Computed values

1. K2O2 [Cmce]: GGA-PBE formation energy per atom -1.05 eV per atom; vs expt.: formation enthalpy -494.1 kJ/mol (298.15 K)
2. NiPd3Si8 [Pm-3m]: SevenNet-0 (machine-learned potential) formation energy per atom -0.29 eV per atom
3. AlAuSe2 [I-42d]: GGA-PBEsol formation energy per atom -0.43 eV per atom
4. CsGe2Ta8Te8 [P422]: r2SCAN+rVV10 formation energy per atom -0.51 eV per atom
5. Rh2RuZn [P4/mmm]: r²SCAN formation energy per atom -0.18 eV per atom
6. Ni2PtTa [I4/mmm]: r²SCAN formation energy per atom -0.48 eV per atom
7. BaF8K2Pb [P2/m]: r²SCAN formation energy per atom -2.97 eV per atom
8. CaMnIrSi2 [I-4m2]: r²SCAN formation energy per atom -0.76 eV per atom